Calculated properties

At the r2SCAN level, RuNi5Cu2 (P-6m2) (remark: another spin order may be lower) shows a total spin moment of 4.60 μB per formula unit.
According to r²SCAN+rVV10, AlSiNTe2 (P3m1) has a total spin moment of 0.00 μB per formula unit.
According to r2SCAN, Ti3N (Imma) has a total spin moment of 0.00 μB per formula unit.
At the r²SCAN+rVV10 level, BaNbO3Br (I4mm) shows a total spin moment of 0.00 μB per formula unit.
At the r2SCAN level, Co4RhIr (F-43m) shows a total spin moment of 9.67 μB per formula unit.
At the rev-vdW-DF2 level, WReSe4 (P-6m2) shows a total spin moment of 0.40 μB per formula unit.
At the r²SCAN+rVV10 level, PbVO3Cl (Pca21) shows a total spin moment of 0.00 μB per formula unit.
At the r2SCAN level, ScZrTa2N4 (P-3m1) shows a total spin moment of 0.00 μB per formula unit.
At the r2SCAN level, Sr4Mg8In3Ga3Al2N16 (Cm) shows a total spin moment of 0.00 μB per formula unit.
According to PBE, Pb2TiCrO6 (P4/mmm) (remark: another spin order may be lower) has a total spin moment of 2.0 μB per formula unit.
According to r2SCAN, Hf2ReFe (Fm-3m) has a total spin moment of 0.00 μB per formula unit.
At the r2SCAN level, Na2Cr3BiO8 (R-3m) shows a total spin moment of 0.00 μB per formula unit.
According to PBEsol, Pd5ZnI (P4/mmm) has a total spin moment of 0.00 μB per formula unit.
At the RPBE level, normal spinel ZFO (remark: in its own antiferromagnetic order) shows a total spin moment of 0.00 μB per formula unit.
According to r2SCAN, Ag2SiSe3 (Cmc21) has a total spin moment of 0.00 μB per formula unit.
According to r²SCANh, SrNi4O8 (R-3m) has a total spin moment of 0.00 μB per formula unit.